- Mn2Co3Ga [Cmmm]: r2SCAN meta-GGA DOS at the Fermi level 0.43 per eV per atom
- KLiAg2Cl6 [P1]: r2SCAN+rVV10 DOS at the Fermi level 0.096 per eV per atom
- Au2AgGe [P4/mmm]: r2SCAN meta-GGA DOS at the Fermi level 0.29 per eV per atom
- Ba2ZnSi [Amm2]: r2SCAN meta-GGA DOS at the Fermi level 0.30 per eV per atom